| crystal | symmetry | case | theory | remark | association energy (positive means attraction) for Ti_Hf[0] + N_i[+3] -> (Ti_Hf–N_i)[+3] [eV] | association energy (positive means attraction) for Ti_Hf[0] + N_i[+2] -> (Ti_Hf–N_i)[+2] [eV] | association energy (positive means attraction) for Ti_Hf[0] + N_i[+1] -> (Ti_Hf–N_i)[+1] [eV] | association energy (positive means attraction) for Ti_Hf[0] + N_i[−1] -> (Ti_Hf–N_i)[−1] [eV] |
|---|---|---|---|---|---|---|---|---|
| monoclinic HfO2 | P21/c | Ti on Hf's site next to interstitial N | PBE0 | Ti_Hf–N_i can rearrange into a lower defect; N_i can rearrange into a lower defect | 1.10 | 0.54 | 0.64 | 0.39 |